{"compound": "Fd-3m LuIr2(110) on Pca21 ZrO2(110), fit 2", "method": "r²SCAN+rVV10", "remark": "this method failed a lab check: work of separation", "work of separation [J/m2]": 2.50}
{"compound": "orthorhombic RbMgAuSe2", "space_group": "Cmme", "method": "r²SCAN+rVV10", "vibrational free energy at 50 K [meV atom⁻¹]": 22, "vibrational free energy at 100 K [meV atom⁻¹]": 13, "vibrational free energy at 200 K [meV atom⁻¹]": -17, "vibrational free energy at 298 K [meV atom⁻¹]": -58, "vibrational free energy at 600 K [meV atom⁻¹]": -228, "vibrational free energy at 1000 K [meV atom⁻¹]": -513}
{"compound": "orthorhombic Cs2InTiCl6", "space_group": "Immm", "method": "r²SCAN+U+rVV10", "energy above the convex hull [meV atom⁻¹]": 35, "mass per unit volume [g/cm3]": 3.41}
{"compound": "tetragonal Zr3GeO8", "space_group": "I-42m", "system": "vacant oxygen site (Va_O), 8i Wyckoff site with reduced coordinates (0.21, 0.21, 0.41)", "method": "DD-RSH-CAM", "zero-phonon line for hole capture in charge state -1 [eV]": 5.84, "relaxation energy E_rel (hole capture, initial charge -1) [eV]": 0.88, "mean phonon energy of the q → q + 1 hole-capture transition with q = -1 [meV]": 66, "lower bound to the Huang-Rhys S factor for hole capture at a centre in charge state -1": 13.3, "classical NMP hole-capture barrier (initial charge state -1) [eV]": 7.02, "emission peak energy for radiative hole capture in charge state -1 [eV]": 4.96}